Simulation summary

We ran HSE on the inner-shell 2p3/2 electrons of Mg atoms in Ga1 Mg1 S4 Sc1 [Pnma] and found that its binding energy from the valence band top is 49.10 eV.
When C₁₈H₁₈Cl₂N₂O₂ [P-1] is calculated with r2SCAN+rVV10 shifted to the HSE06 gap, the refractive index at 589 nm (at 19° from a) is 1.68, the refractive index at 589 nm (at 21° from b) is 1.87 and the refractive index at 589 nm (at 32° from c) is 2.00.
When Br4 Na1 V1 [P-1] is calculated with r2SCAN+U+rVV10, the volume is 27 Å³ per atom.
When CeAl2Ge2 [P-3m1] is calculated with r²SCAN, the interband ε2 (3 eV) is 17 and the interband ε2 (5 eV) is 13.
When Ba2AuAs3 [Fmmm] is calculated with r2SCAN+rVV10, the permittivity at 633 nm (ε1) is 7.7 and the permittivity at 633 nm (ε2) is 15.
When Bi2 S3 Sn2 Te2 [P-3m1] is calculated with r2SCAN+rVV10, the distance to the next valence band is 0.79 eV.
When K1 P2 Sb1 Se6 [P2₁] is calculated with r2SCAN+rVV10, the nearest neighbours (P–Se) is 2.13 Å, the nearest neighbours (Sb–Se) is 2.67 Å and the nearest neighbours (K–Se) is 3.34 Å.
When the point defect In_Mo in Mo2 Se8 Ta1 W1 [Imm2] (1 in 4) is calculated with rVV10, the density of states within about 0.4 eV of the Fermi level is 0.600 states/eV per atom.